{"compound": "AgGa5Te8", "space_group": "C2", "system": "electrons", "method": "HSE06 with spin–orbit coupling", "absolute Seebeck coefficient S(T = 300 K) at doping level N = 1e+18 cm⁻³ [μV K⁻¹]": -266, "absolute Seebeck coefficient S(T = 300 K) at doping level N = 1e+19 cm⁻³ [μV K⁻¹]": -117, "absolute Seebeck coefficient S(T = 300 K) at doping level N = 1e+20 cm⁻³ [μV K⁻¹]": -51}
{"compound": "amorphous SiZrBOxNy (Si:Zr:B = 67:24:9, O:N = 84:16)", "method": "r2SCAN+rVV10", "remark": "a learned potential made the glass", "mean Z*_B [e]": 2.21, "mean Z*_N [e]": -2.20, "mean Z*_O [e]": -1.91, "mean Z*_Si [e]": 3.38, "mean Z*_Zr [e]": 4.49}
{"compound": "monoclinic In3GaP2Sb2", "space_group": "Cm", "method": "MACE-MPA-0 (machine-learned potential)", "lowest Γ-point phonon frequency excluding acoustic modes (imaginary reported as negative) [cm^-1]": 41.92}
{"compound": "hexagonal La3Y2Ge3", "space_group": "P6_3/mcm", "system": "(10-10) surface", "method": "DFT-r2SCAN", "surface energy σ [J/m^2]": 0.91}
{"compound": "tetragonal Pd5PbSb", "space_group": "P4/mmm", "method": "HSEsol", "calculated electronic band gap [eV]": 0.00}
{"compound": "AlB2-type magnesium diboride", "method": "rev-vdW-DF2", "elastic stiffness coefficient c33 [GPa]": 265, "elastic stiffness coefficient c44 [GPa]": 72.1, "elastic stiffness coefficient c66 [GPa]": 184}
{"compound": "cubic barium aluminum niobate (Ba2AlNbO6)", "space_group": "Fm-3m", "system": "substitutional Bi on the Nb site, 1-in-4 replacement", "method": "DFT-HSE06", "calculated largest spacing between adjacent energy levels near the Fermi level [eV]": 3.450, "calculated electronic gap between occupied and empty levels [eV]": 3.450}
{"compound": "Hg2PbGeP4", "space_group": "I-4", "method": "DFT-PBEsol", "elastic stiffness coefficient c44 [GPa]": 40.47, "ν_VRH": 0.301, "polycrystalline longitudinal sound velocity [km s⁻¹]": 3.913, "aggregate shear-wave velocity V_S [km s⁻¹]": 2.087, "Debye temperature derived from elastic moduli [K]": 239.8}